First-principles data

crystal, space group, functional, result
Ag4AlF7, C2/m, DFT-r2SCAN, hole mass (along b) 1.7 m_e
RbFeBr4, P2_1/m, r²SCAN+U+rVV10, hole mass (at 2° from a) 1.5 m_e; hole mass (along b) 4.9 m_e; hole mass (at 2° from the normal to the ab plane) 6.4 m_e
Ba2LaInSe5, Cmc2_1, r²SCAN+rVV10, hole mass (along b) 0.46 m_e; hole mass (along a) 3.0 m_e; hole mass (along c) 4.3 m_e
PbZnCl4, I41/amd, r²SCAN+rVV10, hole mass (in the ab plane) 0.77 m_e; hole mass (along c) 5.1 m_e
Au(NO2)(NO3)4, P2_1/c, r²SCAN+rVV10, hole mass (at 11° from c) 13 m_e
CsSm2CuSe4, Cmcm, r²SCAN+rVV10, hole mass (along a) 0.55 m_e; hole mass (along c) 1.6 m_e; hole mass (along b) 2.9 m_e
NaLiPbBr4, Imma, r²SCAN+rVV10, hole mass (along c) 0.59 m_e; hole mass (along a) 2.2 m_e; hole mass (along b) 2.5 m_e
LiScP2S6, P-31c, r²SCAN+rVV10, hole mass (in the ab plane) 2.7 m_e; hole mass (along c) 1.4 m_e